Simulation summary

Within r²SCAN, VCrB (space group Cmcm) is found to have a distance to the convex hull of 81 meV atom⁻¹, an atomization energy per atom of 5.31 eV/atom, a Fermi-level density of states of 0.16 per eV per atom, a bare Sommerfeld coefficient of 1.14 mJ/(mol K²) and a D$_{calc}$ of 6.17 g/cm^3.
Cs$_{3}$La$_{2}$PaSe$_{6}$ (space group C2/m) was studied in r²SCAN+rVV10, where its distance to the convex hull equals 15 meV atom⁻¹, its atomization energy per atom equals 4.72 eV/atom, its Fermi-level density of states equals 0.53 per eV per atom, its bare Sommerfeld coefficient equals 15.0 mJ/(mol K²), its D$_{calc}$ equals 5.51 g/cm^3 and its spin-orbit-corrected formation energy per atom equals -1.901 eV/atom.
Within r²SCAN, Y$_{4}$Ir$_{3}$Ga (space group Pmm2) is found to have a distance to the convex hull of 68 meV atom⁻¹, an atomization energy per atom of 5.91 eV/atom, a Fermi-level density of states of 0.59 per eV per atom, a bare Sommerfeld coefficient of 11.20 mJ/(mol K²), a D$_{calc}$ of 9.45 g/cm^3 and a spin-orbit-corrected formation energy per atom of -0.806 eV/atom.
Lu6RuO12 (space group R-3) was studied in r²SCAN, where its distance to the convex hull equals 3 meV atom⁻¹, its atomization energy per atom equals 6.75 eV/atom, its Fermi-level density of states equals 0.49 per eV per atom, its bare Sommerfeld coefficient equals 22.0 mJ/(mol K²) and its D$_{calc}$ equals 9.31 g/cm^3.
Ce$_{3}$NpZr$_{2}$N$_{6}$ (space group C2/m) was studied in r²SCAN, where its distance to the convex hull equals 3 meV atom⁻¹, its atomization energy per atom equals 6.48 eV/atom, its Fermi-level density of states equals 0.66 per eV per atom, its bare Sommerfeld coefficient equals 18.6 mJ/(mol K²), its D$_{calc}$ equals 8.90 g/cm^3 and its spin-orbit-corrected formation energy per atom equals -1.789 eV/atom.
Co$_{4}$NiGa$_{5}$ (space group P4/mmm) was studied in r²SCAN, where its distance to the convex hull equals 16 meV atom⁻¹, its atomization energy per atom equals 4.00 eV/atom, its Fermi-level density of states equals 0.34 per eV per atom, its bare Sommerfeld coefficient equals 7.9 mJ/(mol K²) and its D$_{calc}$ equals 9.09 g/cm^3.
Within r²SCAN, La3IrAg2 (space group Cmmm) is found to have a distance to the convex hull of 56 meV atom⁻¹, an atomization energy per atom of 4.55 eV/atom, a Fermi-level density of states of 0.83 per eV per atom, a bare Sommerfeld coefficient of 11.82 mJ/(mol K²), a D$_{calc}$ of 8.81 g/cm^3 and a spin-orbit-corrected formation energy per atom of -0.436 eV/atom.
Fe2RhPt (space group Pmmm) was studied in r²SCAN, where its distance to the convex hull equals 23 meV atom⁻¹, its atomization energy per atom equals 5.38 eV/atom, its Fermi-level density of states equals 0.54 per eV per atom, its bare Sommerfeld coefficient equals 5.04 mJ/(mol K²), its D$_{calc}$ equals 12.57 g/cm^3 and its spin-orbit-corrected formation energy per atom equals -0.257 eV/atom.
Within r²SCAN, Sr$_{3}$Zn$_{2}$Ga$_{9}$ (space group Immm) is found to have a distance to the convex hull of 85 meV atom⁻¹, an atomization energy per atom of 2.81 eV/atom, a Fermi-level density of states of 0.31 per eV per atom, a bare Sommerfeld coefficient of 10.4 mJ/(mol K²) and a D$_{calc}$ of 5.86 g/cm^3.
Within r²SCAN+rVV10, Sc$_{4}$CI$_{2}$Br$_{3}$ (space group C2/m) is found to have a distance to the convex hull of 16 meV atom⁻¹, an atomization energy per atom of 4.64 eV/atom, a Fermi-level density of states of 0.44 per eV per atom, a bare Sommerfeld coefficient of 10.5 mJ/(mol K²), a D$_{calc}$ of 4.68 g/cm^3 and a spin-orbit-corrected formation energy per atom of -1.442 eV/atom.
Within r²SCAN, Zr2CoGa3 (space group Cm) is found to have a distance to the convex hull of 50 meV atom⁻¹, an atomization energy per atom of 4.65 eV/atom, a Fermi-level density of states of 0.48 per eV per atom, a bare Sommerfeld coefficient of 6.78 mJ/(mol K²) and a D$_{calc}$ of 7.49 g/cm^3.
Ca$_{2}$NiIr$_{3}$Ga$_{4}$ (space group P$\bar{4}$m2) was studied in r²SCAN, where its distance to the convex hull equals 3 meV atom⁻¹, its atomization energy per atom equals 4.78 eV/atom, its Fermi-level density of states equals 0.34 per eV per atom, its bare Sommerfeld coefficient equals 8.0 mJ/(mol K²), its D$_{calc}$ equals 9.33 g/cm^3 and its spin-orbit-corrected formation energy per atom equals -0.604 eV/atom.